First-principles data

When FeCoSi (P3m1) is calculated with MGGAC, the magnetic moment is 3.00 μB/formula unit.